First-principles data

Formula, Symmetry, Case, Functional, Remark, Photon energy at which absorption reaches 1 per μm [eV]
Rb6W2MoO12, C2/m, "gap: HSE06, wavelength: 500, thickness: 500", "r²SCAN with independent particles and HSE06's gap, where absorption reaches 1 per μm", "by direct transitions alone, 0.08 eV above the indirect gap", 6.23